Fe5O24P6Sn (space group #146)
functional: r2SCAN+U shifted to the HSE06 gap
refractive index extrapolated to infinite wavelength: 1.84
high-frequency dielectric constant: 3.37
n at 589 nm: 1.93
zero-frequency electronic birefringence Δn(0): 0.041
birefringence value (Δn) at λ = 589 nm: 0.054
E_onset (direct absorption, α = 1/μm): 1.29 eV

LaCu5Au7 (space group Imm2)
functional: r²SCAN
enthalpy of formation: -0.3 eV/atom

Y4GaSe2S (space group P2/m)
functional: r²SCAN
mean Bader charge on yttrium atoms: 1.71 e
mean Bader charge on gallium atoms: -2.13 e
mean Bader charge on selenium atoms: -1.54 e
mean Bader charge on sulfur atoms: -1.64 e

CdTe(111)A (F-43m)/MoTe2(0001) (P63/mmc) interface, lattice match 2
functional: r2SCAN+rVV10 with HSE06 band edges
valence band offset E_v(CdTe) − E_v(MoTe2): -0.579 eV
conduction band offset E_c(CdTe) − E_c(MoTe2): -0.496 eV
measured: the interface of MoTe2 with CdTe (zincblende): valence band offset 0.03 eV (MoTe2's edge is the higher, textured CdTe(111) film on MoTe2(0001), photoemission)

FeRh6Ir5 (space group Immm)
functional: r²SCAN
mean Bader charge on iron atoms: 0.79 e
mean Bader charge on rhodium atoms: 0.02 e
mean Bader charge on iridium atoms: -0.18 e

AsCo2GeY (space group #42)
functional: r²SCAN
magnetic moment per atom: 0.3 μB/atom

KBiBeF6 (space group P21/m)
functional: r²SCAN
energy separation between the two highest valence bands: 0.09 eV

Al2B2CaO7 (space group #167)
functional: r²SCAN
energy above the hull (EAH): 20 meV atom⁻¹
cohesive energy: 6.53 eV/atom
volumetric mass density: 2.41 g cm⁻³